## Ba2PbSbO6 (R-3)
DFT (r2SCAN) results
unit cell volume (hexagonal axes, 30 atoms): 465.0 Å³

## NaCaIrH6 (P4/nmm)
DFT-PBEsol results
unit cell volume (18 atoms): 186.5 Å³

## magnesium tin chloride (MgSnCl₆) (P312, No. 149)
MACE-MPA-0 (machine-learned potential) results
unit cell volume (Z = 1): 194.5 Å³
volume per atom: 24.31 Å³

## vanadium molybdenum platinum sulfide (VMo₂PtS₈) (P2/m, No. 10)
rev-vdW-DF2 results
unit cell volume: 214.4 Å³
number of formula units Z: 1
volume per atom: 17.86 Å³

## ZnHgSTe (P4/mmm)
DFT-PBE results
unit cell volume: 93.97 Å³
number of atoms in the cell: 4

## copper silver oxide (CuAg₃O₂) (C2/m, No. 12)
hybrid DFT (HSE06) results
unit cell volume (Z = 2): 184.9 Å³

## TiTaAl₂ intermetallic (P4/mmm, No. 123)
DFT (LDA) results
unit cell volume: 62.81 Å³
number of formula units Z: 1
volume per atom: 15.70 Å³

## Lu₂Ga intermetallic (I4/mmm, No. 139)
DFT (r2SCAN) results
unit cell volume (Z = 2): 142.5 Å³
volume per atom: 23.76 Å³

## hafnium zirconium nitride (Hf₃ZrN₄) (Cmmm, No. 65)
HISS results
unit cell volume: 184.9 Å³
number of formula units Z: 2

## calcium indium gallium silicide (Ca₄InGa₅Si₂) (Imm2, No. 44)
PET-OMat-S (machine-learned potential) results
unit cell volume (24 atoms): 565.4 Å³

## NbCu3 (I4/mmm)
OFR2 results
unit cell volume (8 atoms): 103.6 Å³

## lead vanadium technetium oxide (Pb₂VTcO₆) (P4/nbm, No. 125)
r²SCAN+U results
unit cell volume: 488.4 Å³
number of atoms in the cell: 40
volume per atom: 12.21 Å³